DFT results

compound	space group	theory	remark	result
HfZrSbAs	No. 164	r²SCAN	-	volume of the unit cell (16 atoms) 352.5 Å³; volume per atom 22.03 Å³
AgH4WNTe4	I-4	LDA	-	conventional cell volume 433.6 Å³; number of atoms in the cell 22
Zn4SSe2Te	Pmm2	HSE	-	cell volume V 189.6 Å³; number of formula units Z 1
CdAlSbTe	R3m	r2SCAN+rVV10	-	volume of the conventional unit cell (hexagonal axes, Z = 3) 390.1 Å³
Sr9Pb3Ir8O36	No. 146	r²SCAN	-	unit cell volume (hexagonal axes) 2255 Å³; number of formula units Z 3; volume per atom 13.42 Å³
LiAg2MoO3F3	No. 146	GGA-PBEsol	-	conventional cell volume (hexagonal axes, Z = 3) 387.4 Å³
TiTcPdAl	F-43m	GGA-PBEsol	-	unit cell volume 226.8 Å³; number of formula units Z 4
Mg2CdCl6	No. 162	r2SCAN+rVV10	-	unit-cell volume 207.3 Å³; number of atoms in the cell 9
Na2ZnSnCl6	No. 146	HSE	-	cell volume V (hexagonal axes) 770.8 Å³; number of atoms in the cell 30
TiFeB2	No. 31	PET-OMat-S (machine-learned potential)	not the ground state	volume of the conventional unit cell (8 atoms) 73.43 Å³
SnSiGe2	P-4m2	LDA	-	conventional cell volume 96.34 Å³; number of formula units Z 1
Sn2Ge5Si	No. 160	GFN1-xTB (tight binding)	-	unit cell volume (hexagonal axes, 24 atoms) 623.2 Å³
Fe5Pt3Ni2	No. 123	EAM (force field)	-	conventional cell volume (10 atoms) 121.4 Å³
MgScS2I	No. 119	BLYP	-	unit-cell volume (Z = 2) 283.8 Å³; volume per atom 28.38 Å³
rocksalt TaN	-	r2SCAN+rVV10	-	cell volume V 84.48 Å³; number of formula units Z 4
Sn3Pb2Si3	P3m1	MACE-MPA-0 (machine-learned potential)	-	volume of the conventional unit cell 245.7 Å³; number of formula units Z 1; volume per atom 30.72 Å³
Ti2Pd3	Cmcm	r²SCAN	-	unit cell volume (20 atoms) 308.2 Å³
BaLi4As2	No. 166	GGA-PBEsol	-	cell volume (hexagonal axes) 421.5 Å³; number of atoms in the cell 21; volume per atom 20.07 Å³
LaTa2N4	Cmcm	r²SCAN	-	unit cell volume 348.0 Å³; number of formula units Z 4
Cu5Si2	Cmcm	r²SCAN	-	volume of the unit cell 349.7 Å³; number of formula units Z 4
Mg2TeSe	No. 166	GGA-PBEsol	-	cell volume V (hexagonal axes) 275.3 Å³; number of formula units Z 3; volume per atom 22.94 Å³
ReMoSe4	No. 187	PBE+D3(BJ)	-	cell volume V 116.5 Å³; number of atoms in the cell 6; volume per atom 19.42 Å³
FeSeS	No. 198	r²SCAN	-	unit cell volume 174.6 Å³; number of atoms in the cell 12
Na3PO4	No. 161	r²SCAN	-	cell volume (hexagonal axes) 602.9 Å³; number of formula units Z 6; volume per atom 12.56 Å³
Rb2CuVO4	No. 14	r²SCAN	-	conventional cell volume 597.1 Å³; number of formula units Z 4
AcCo2Si2	No. 129	r²SCAN	-	unit cell volume (10 atoms) 170.8 Å³; volume per atom 17.08 Å³
Na3Li3Bi2	No. 156	SevenNet-0 (machine-learned potential)	-	conventional cell volume (8 atoms) 209.3 Å³
MoO3	No. 52	PET-MAD-S 1.6 (machine-learned potential)	-	conventional cell volume (16 atoms) 219.3 Å³
PdSnSe4	No. 14	rev-vdW-DF2	doubtful: it relaxed to a cell whose proportions differ from the given one's by over 8%	volume of the unit cell 296.5 Å³; number of atoms in the cell 12; volume per atom 24.71 Å³
BaCaO2	P4/mmm	LDA	-	unit-cell volume (4 atoms) 69.02 Å³
Co3TeO6	No. 148	GGA-PBEsol	-	conventional cell volume (hexagonal axes) 647.2 Å³; number of atoms in the cell 60; volume per atom 10.79 Å³
Pb3Zn3S2Se4	No. 99	GGA-PBE	-	volume of the conventional unit cell 299.0 Å³; number of formula units Z 1